First-principles data

K9HC13O(OH)8 (space group P1) was studied in r²SCAN+rVV10, where its magnetic moment equals 0.00 μB per formula unit.

Within DFT (r2SCAN), Ca2Cu3AlGe4 (space group P-4m2) is found to have a total spin moment of 0.00 μB per formula unit.